First-principles data

crystal	symmetry	case	theory	remark	result
CrF6Na	P-1	-	r²SCAN+U shifted to the HSE06 gap	-	refractive index at 589 nm (at 32° from c) 1.69; refractive index at 589 nm (at 55° from a) 1.71; refractive index at 589 nm (at 29° from b) 1.72
AcBrS	P4/nmm	+2.4% [001] uniaxial strain, lateral dimensions fixed	r²SCANh	-	computed band gap 4.2 eV
AsAuCs	Cmce	-	r²SCAN+rVV10	-	energy above hull 0.0 meV/atom; cohesive energy 3.13 eV/atom; density 7.01 g/cm³; formation energy with spin-orbit coupling -0.568 eV/atom
CsNb4O10	Cm	-	r²SCAN	the magnetic order is undecided	net moment 0.0 μB per atom
C2FNa2O6Yb	C2/c	-	r²SCAN	-	other spins edge below the valence band top 0.09 eV; other spins edge above the conduction band bottom 4.80 eV
SrZnO2	Pnma	Sr 3d core level, reference: strontium, in space group 225	r²SCAN	-	binding energy from the valence band top 131.46 eV; binding energy shift -2.74 eV; initial state part of the shift -4.36 eV; screening part of the shift 1.62 eV
Ba2S4Ti	Pnma	-	r²SCAN+rVV10	-	shear modulus 16.6 GPa; Young's modulus 43.6 GPa; Poisson ratio 0.31; density 3.92 g/cm³; hydrostatic bulk modulus 36.8 GPa; universal anisotropy index 1.3
Sc2CoAuC	P4/mmm	-	r²SCAN	-	absorption of a small sphere in water (400 to 700 nm) 17 μm²/μm³; absorption of a small sphere in water (700 to 1350 nm) 8.9 μm²/μm³